| compound | symmetry | functional | volume-normalized absorption cross section of a small nanosphere in water (400–700 nm) [μm²/μm³] | volume-normalized absorption cross section of a small nanosphere in water (700–1350 nm) [μm²/μm³] |
|---|---|---|---|---|
| NbNi2Rh | Pmmn | r2SCAN | 7.3 | 2.7 |
| tetragonal Ag2 Mg1 Zr1 | No. 123 | r2SCAN | 25 | 5.2 |
| orthorhombic Ag3 Cd4 | No. 71 | r2SCAN | 13 | 2.7 |
| hexagonal YbCu$_{5}$ | No. 191 | r2SCAN | 25 | 2.8 |
| tetragonal Hf1 In1 N1 Y2 | No. 123 | r2SCAN | 15 | 3.8 |
| monoclinic As3 Mo2 P1 | No. 8 | r2SCAN | 6.3 | 3.5 |
| hexagonal ZrPt$_{3}$ | - | r2SCAN | 7.0 | 2.2 |
| orthorhombic B1 Nb1 Ta1 | No. 63 | r2SCAN | 12 | 5.9 |
| CaYGa | P63/mmc | r2SCAN | 19 | 4.0 |
| orthorhombic In3 Rh5 | No. 65 | r2SCAN | 16 | 4.6 |
| tetragonal Ga3 Pt4 Sb1 Sr2 | No. 115 | r2SCAN | 26 | 4.7 |
| tetragonal Nb4 Pd1 Ta5 | No. 123 | r2SCAN | 16 | 3.5 |
| monoclinic C1 Ge2 La2 Mo2 | No. 12 | r2SCAN | 13 | 4.8 |
| La5Mg2Ru3 | I213 | r2SCAN | 12 | 4.1 |
| LaPdZn3 | P63/mmc | r2SCAN | 23 | 4.5 |
| tetragonal Au2 Nb5 | No. 139 | r2SCAN | 11 | 4.6 |
| trigonal Ge1 P1 | No. 164 | r²SCAN+rVV10 | 4.0 | 0.16 |
| tetragonal Ca1 Cu4 Si4 Y1 | No. 123 | r2SCAN | 17 | 8.2 |
| Li3Pt2In3 | R3m | r2SCAN | 33 | 2.2 |
| rhombohedral Au6 Ga1 Sr1 | No. 166 | r2SCAN | 20 | 4.1 |
| PtAgAu | C2/m | r2SCAN | 18 | 5.2 |
| Mn2FeSi | I4/mmm | r2SCAN | 12 | 5.2 |
| tetragonal In5 Mg1 Pt1 | No. 123 | r2SCAN | 8.9 | 2.0 |
| monoclinic N4 Sc1 Y2 Zr1 | No. 10 | r2SCAN | 4.3 | 34 |
| Sb3O7 | Imma | r2SCAN | 3.8 | 12 |
| tetragonal Cu1 In1 Se2 | No. 115 | r²SCAN+rVV10 | 8.2 | 2.6 |
| tetragonal Br4 Cl2 Ni1 Rb2 | No. 139 | r²SCAN+U+rVV10 | 13 | 22 |
| tetragonal Hf3 Nb1 Ru2 | No. 123 | r2SCAN | 13 | 4.3 |
| monoclinic Ba3 Cu2 Sn4 | No. 12 | r2SCAN | 16 | 6.5 |
| SrPd4In8 | I4/mmm | r2SCAN | 16 | 4.1 |
| monoclinic P2 Pt1 S3 Sc6 | No. 12 | r2SCAN | 18 | 12 |
| RhRuO4 | Cmmm | r2SCAN | 16 | 8.4 |